First-principles data

Crystal	Space group	Functional	Mean interband ε2 from 800 to 2500 nm
TiVCrFe	P4mm	r2SCAN	32
TiV2Cr	P4/mmm	r2SCAN	28
Zr4NiBi2	I4/mcm	r2SCAN	37
TaNb3Ga2	Cmmm	r2SCAN	46
SrAuGe3	I4mm	r2SCAN	26
Zr8O3N2	C2/m	r2SCAN	30
PdPt3Cu2	P-3m1	r2SCAN	50
Sr2RhN	P4/mmm	r2SCAN+rVV10	12
LaFe2Al3	P6/mmm	r2SCAN	25
Hf2FeZn	P4/mmm	r2SCAN	25
Ag8Zn2Al	C2/m	r2SCAN	25
SrCaIr2	Amm2	r2SCAN	12
Zr4Rh3Pd	Pm	r2SCAN	37
La4AsP2O	Cmcm	r2SCAN+rVV10	5.0
TaMoIr2	I4/mmm	r2SCAN	20
Y4SnSbTe2	P2/m	r2SCAN+rVV10	4.4
BaZn2SnBi	P4/nmm	r2SCAN+rVV10	17
Zr3Ru	P4/mmm	r2SCAN	40